Simulation summary

r²SCAN+rVV10 predicts that Ca3PCl3 (space group Pm-3m) (at 600 K) has a phonon thermal conductivity (κ$_{ph}$) of 2.0 W/m·K, a lattice thermal conductivity without isotope scattering of 2.0 W/m·K, a phonon thermal conductivity κ$_{ph}$ in grains of size 100 nm of 1.6 W/m·K, a phonon thermal diffusivity D$_{ph}$ of 1.3 mm²/s, a constant-volume volumetric heat capacity ρc_v of 1.58 MJ/(m³ K) and a heat-capacity-weighted relative anharmonic linewidth (% of phonon frequency) of 6.9.

r²SCAN predicts that NiPd$_3$S$_4$ (space group #84) (at 300 K) has a lattice thermal conductivity κ$_L$ in the a direction of 24 W/m·K, a lattice thermal conductivity κ$_l$ in the b direction of 24 W/m·K and a lattice part of the thermal conductivity along c of 18 W/m·K.

r²SCAN gives zinc selenate (space group #63) (at 600 K) a lattice thermal conductivity κ$_L$ in the a direction of 2.2 W/m·K, a lattice thermal conductivity κ$_l$ in the b direction of 1.7 W/m·K and a lattice part of the thermal conductivity along c of 1.6 W/m·K.

r²SCAN+rVV10 gives RbPrSe2 (space group R-3m) (at 300 K) a lattice thermal conductivity κ$_L$ in the a direction of 3.7 W/m·K, a lattice thermal conductivity κ$_l$ in the b direction of 3.7 W/m·K and a lattice part of the thermal conductivity along c of 2.0 W/m·K.

r²SCAN predicts that CuInF$_6$ (space group #148) (at 300 K) has a lattice thermal conductivity κ$_L$ in the a direction of 6.3 W/m·K, a lattice thermal conductivity κ$_l$ in the b direction of 6.3 W/m·K and a lattice part of the thermal conductivity along c of 9.0 W/m·K.

r²SCAN+rVV10 gives europium(III) chloride (space group #11) (at 300 K) a phonon thermal conductivity (κ$_{ph}$) of 1.7 W/m·K, a lattice thermal conductivity without isotope scattering of 1.7 W/m·K, a phonon thermal conductivity κ$_{ph}$ in grains of size 100 nm of 1.4 W/m·K, a phonon thermal diffusivity D$_{ph}$ of 1.1 mm²/s, a constant-volume volumetric heat capacity ρc_v of 1.61 MJ/(m³ K) and a heat-capacity-weighted relative anharmonic linewidth (% of phonon frequency) of 3.5.

r²SCAN+U gives LaTi(PO$_4$)$_2$ (space group #5) (at 600 K) a phonon thermal conductivity (κ$_{ph}$) of 1.7 W/m·K, a lattice thermal conductivity without isotope scattering of 1.7 W/m·K, a phonon thermal conductivity κ$_{ph}$ in grains of size 100 nm of 1.6 W/m·K, a phonon thermal diffusivity D$_{ph}$ of 0.62 mm²/s, a constant-volume volumetric heat capacity ρc_v of 2.79 MJ/(m³ K) and a heat-capacity-weighted relative anharmonic linewidth (% of phonon frequency) of 5.4.

r²SCAN gives BiIn$_2$IrO$_8$ (space group #65) (at 300 K) a phonon thermal conductivity (κ$_{ph}$) of 16 W/m·K, a lattice thermal conductivity without isotope scattering of 16 W/m·K, a phonon thermal conductivity κ$_{ph}$ in grains of size 100 nm of 9.1 W/m·K, a phonon thermal diffusivity D$_{ph}$ of 6.2 mm²/s, a constant-volume volumetric heat capacity ρc_v of 2.52 MJ/(m³ K) and a heat-capacity-weighted relative anharmonic linewidth (% of phonon frequency) of 1.3.